{"compound": "B3 K1 O9 Sr4", "space_group": "Ama2", "method": "r²SCAN", "remark": "signs depend on the cell's orientation", "piezoelectric strain tensor component d15 [pC/N]": 0.7, "piezoelectric strain tensor component d24 [pC/N]": -3.3, "piezoelectric strain tensor component d31 [pC/N]": -0.9, "piezoelectric strain tensor component d32 [pC/N]": 0.1, "piezoelectric strain tensor component d33 [pC/N]": 1.2}